Within r²SCAN, LaAlTeO₆ (P3̄1c, #163) is found to have a rms displacement along one axis at 0 K (La) of 0.035 Å, a rms displacement along one axis at 0 K (Al) of 0.044 Å, a rms displacement along one axis at 0 K (Te) of 0.028 Å and a rms displacement along one axis at 0 K (O) of 0.055 Å.